DFT results

| crystal | symmetry | functional | result |
|---|---|---|---|
| Mg$_{4}$TeSe$_{3}$ | Pm$\bar{3}$m | r2SCAN | volume of the conventional unit cell 176.3 Å³; number of formula units Z 1 |
| SrMgCd$_{2}$Zn$_{2}$ | P$\bar{3}$m1 | OFR2 | unit cell volume (6 atoms) 134.9 Å³ |
| Sc$_{2}$Zn$_{5}$In | Amm2 | PBEsol | unit cell volume (Z = 2) 268.9 Å³ |
| Ag$_{2}$Ga | P$\bar{6}$2m | PBEsol | volume of the conventional unit cell (9 atoms) 146.4 Å³ |
| La$_{3}$ZnN | P4/mmm | WC | volume of the conventional unit cell (Z = 1) 117.8 Å³; volume per atom 23.56 Å³ |
| Ta2Cr3CN4 | P3m1 | PBE | unit cell volume 94.20 Å³; number of atoms in the cell 10 |
| HfZnBi | I4/mmm | HISS+SOC | conventional cell volume 269.5 Å³; number of formula units Z 4; volume per atom 22.46 Å³ |
| RbCuPdF$_{5}$ | Imma | r2SCAN | unit cell volume (Z = 4) 496.6 Å³; volume per atom 15.52 Å³ |